{"compound": "monoclinic Sr5Ag", "space_group": "C2/m", "method": "r2SCAN", "field gradient's asymmetry (Ag)": 0.04}